Simulation summary

[r²SCAN with HSE06 band edges] rock-salt CdS (Fm-3m), Cl on S's site (remark: Its formation energy is below zero at every Fermi level, so either the crystal takes up this defect in bulk, or a competing phase that would limit it isn't listed): transition level ε(+/0) measured from the VBM = 1.23 eV, transition level ε(+/0) measured down from the CBM = 0.00 eV; vs expt.: CdS (P63mc): defect level below the conduction band = 0.03 eV (for Cl, donor, S site), defect level below the conduction band = 32.7 meV, or 0.0327 eV (for Cl, donor, S site)
[PBEsol] Ru₃Y₂Si (R3̄m, #166): magnetic moment per atom = 0.0 μB/atom
[r²SCAN] Mg₂Y₃Sb₃O₁₄ (R3̄m, #166) (remark: has imaginary modes): high-frequency relative permittivity = 3.77, index of refraction = 1.94, birefringence magnitude = 0.001, reflectivity below the band gap = 0.102, electronic polarizability = 30.5 Å³ per formula unit, maximum polar-mode LO frequency ωLO = 793 cm^-1
[r²SCAN] IrMn₃Sc₂ (P6₃/mmc, #194): magnitude of the Sc spin magnetic moment with spin-orbit coupling = 0.23 μB, total spin moment (SOC included) = 2.45 μB per formula unit
[r²SCAN+rVV10 and HSE06] SnCrS₃ (R3̄, #148): static relative permittivity = 15
[r²SCAN] Sn₅Mg₂Se₁₂ (P2/m, #10): volumetric mass density = 5.21 g/cm^3, energy relative to competing phases = 30 meV per atom, E_coh per atom = 3.24 eV/atom
[r²SCAN] Au₂RhSc (P4/mmm, #123): λ_dip (reflectance) = 560 nm, dip reflectivity R_dip = 61 %
[r²SCAN+rVV10 shifted to the HSE06 gap] SrAg₂K₂Cl₆ (C2/m, #12): index of refraction along c at a wavelength of 589 nm = 1.68, b-axis refractive index at 589 nm = 1.69, n(589 nm) for E ⊥ bc = 1.74